DFT results

Crystal  Symmetry  Theory  Result
CaPbTi2O6  Amm2  GGA-PBE  unit cell volume (20 atoms) 265.3 Å³
C2 Cr2 Mn1  Pnma, no. 62  r²SCAN  unit cell volume 177.8 Å³; number of formula units Z 4; volume per atom 8.890 Å³